In₂O₃(110) (bixbyite structure)/Cu(111) interface by r²SCAN+rVV10 (remark: this method failed a lab check: a work of adhesion's change between two substrates) -> work of separation 1.53 J m⁻², W_adh (upper limit 2 × metal surface energy) 1.53 J m⁻², Young's contact angle 99.9 degrees
Immm LiC(101) on F-43m InSb(110) by r²SCAN+rVV10 -> work of separation 0.28 J m⁻², smallest cross-interface atomic separation 2.32 angstrom, interface dipole barrier -1.72 eV
As₂S₃(010) (P2₁/c) covered by CaMg₂N₂(101̄1) (P3̄m1) by r²SCAN+rVV10 -> work of separation 0.529 J m⁻², smallest cross-interface atomic separation 2.51 angstrom, interface dipole barrier -0.858 eV
SrO-terminated SrTiO₃(001) (cubic perovskite type)/CuAu(101) interface by r²SCAN+rVV10 (remark: this method failed a lab check: a work of adhesion's change between two substrates) -> work of separation 0.86 J m⁻², W_adh (upper limit 2 × metal surface energy) 0.86 J m⁻², Young's contact angle 113 degrees